Computed values

rVV10 predicts that a neutral Br-on-Pu antisite in PuBr₃ (Cmcm) (cell size N_atoms = 24) has an avg. 1NN radial relaxation around the defect (+ outward, − inward) of 0.142 Å and a max. displacement of host atoms of 0.355 Å. r²SCAN+rVV10 predicts that RhNi₂Ba₂ (R3̄m) has an atomic volume of 28.2 Å³ per atom.